[DFT (r2SCAN)] Al2PSb [#1]: energy relative to the I-42d ordering = 27.45 meV/atom